DFT results

O$_8$Pb$_6$Si [F-43m, cubic] by DFT (PBEsol) → hole conductivity effective mass (directional harmonic mean) 2.099 m₀
Ag$_2$Mo$_2$O$_7$ [P-1, triclinic], (100) biaxial strain, ε = -2% by DFT (PBEsol) (remark: doubtful) → hole conductivity effective mass (directional harmonic mean) 1.525 m₀
O$_7$Ti$_2$Tl$_2$ [C2/m, monoclinic] by N12 (remark: doubtful) → hole conductivity effective mass (directional harmonic mean) 1.499 m₀
SrTaNO2 [P4mm] by DFT (r2SCAN) → hole conductivity effective mass (directional harmonic mean) 0.510 m₀
ordered Al$_{0.5}$In$_{0.5}$GaO$_3$ [Cm, monoclinic] by SCAN+rVV10 (remark: doubtful) → hole conductivity effective mass (directional harmonic mean) 1.493 m₀
C$_7$H$_5$Br$_2$NO$_2$ [P-1, triclinic], uniaxial strain ∥ [010]: +1% by rVV10 → hole conductivity effective mass (directional harmonic mean) 2.815 m₀, energy relative to the unstrained structure 0.123 meV/atom, uniaxial stress σ (positive in tension) 0.289 GPa
Al$_2$LaO$_6$Sc [P4/mmm, tetragonal], pressurized to 3 GPa by r2SCAN+rVV10 → hole conductivity effective mass (directional harmonic mean) 0.850 m₀
AsGeNa [P3m1, trigonal] by DFT (PBEsol) (remark: doubtful: the gap is so narrow that the bands may be inverted) → hole conductivity effective mass (directional harmonic mean) 0.387 m₀
S$_2$Sc$_2$Te [Immm, orthorhombic] by LAK → hole conductivity effective mass (directional harmonic mean) 0.306 m₀
Ca$_2$Cd$_3$Se$_6$Sr [C2, monoclinic] by MS-B86bl → hole conductivity effective mass (directional harmonic mean) 0.570 m₀
Al$_2$AsO$_8$V [F-43m, cubic] by DFT (r2SCAN) → hole conductivity effective mass (directional harmonic mean) 1.597 m₀, highest Γ-point phonon frequency of the simulation cell 1016 cm⁻¹, mixing energy relative to AlVO$_4$ and AlAsO$_4$ in the Fd-3m structure 1.765 meV/atom
SrPdH2 [R-3m] by BEEF-vdW → hole conductivity effective mass (directional harmonic mean) 0.401 m₀, modulus of rigidity (Hill average) 11.88 GPa, Hill-averaged Young's modulus 31.84 GPa, stiffness matrix element C11 56.99 GPa, stiffness matrix element C12 21.11 GPa
BrCl$_4$InK$_4$ [Cm, monoclinic] by DFT (PBEsol) → hole conductivity effective mass (directional harmonic mean) 0.875 m₀
GeO$_5$Pb$_3$ [P-43m, cubic] by DFT (r2SCAN) → hole conductivity effective mass (directional harmonic mean) 0.719 m₀
BaILaO$_6$ [P312, trigonal] by DFT (r2SCAN) → hole conductivity effective mass (directional harmonic mean) 1.480 m₀
ordered Sc$_{0.25}$Ga$_{0.5}$Al$_{0.25}$N [R-3m, rhombohedral] by OFR2 → hole conductivity effective mass (directional harmonic mean) 0.698 m₀
HfO$_6$SnZn$_2$ [P2$_1$/c, monoclinic] by DFT-LDA (remark: doubtful) → hole conductivity effective mass (directional harmonic mean) 1.414 m₀
Br$_4$ORbV [C2, monoclinic] by r2SCAN+D3(BJ) → hole conductivity effective mass (directional harmonic mean) 4.183 m₀
BaSrHf2O6 [P4/mmm] by DFT (PBEsol) (remark: doubtful) → hole conductivity effective mass (directional harmonic mean) 1.214 m₀
Pb$_4$Se$_2$SnTe$_3$ [R-3m, rhombohedral] by optPBE-vdW (remark: doubtful) → hole conductivity effective mass (directional harmonic mean) 0.123 m₀
ordered In$_{0.5}$Al$_{0.5}$Se [Pnma, orthorhombic] by DFT-LDA → hole conductivity effective mass (directional harmonic mean) 0.620 m₀
KLuO$_2$ [P6$_3$/mmc, hexagonal] by DFT-LDA → hole conductivity effective mass (directional harmonic mean) 1.230 m₀, modulus of rigidity (Hill average) 62.34 GPa, Hill-averaged Young's modulus 155.9 GPa, stiffness matrix element C11 229.7 GPa, stiffness matrix element C12 64.20 GPa
AlGa$_2$LaO$_6$ [R-3, rhombohedral] by DFT (r2SCAN) → hole conductivity effective mass (directional harmonic mean) 1.637 m₀
ordered Al$_2$SiSe$_{0.5}$S$_{0.5}$ [Aem2, orthorhombic] by DFT (r2SCAN) → hole conductivity effective mass (directional harmonic mean) 0.396 m₀, total-energy difference E − E(ordered I-4) 33.30 meV/atom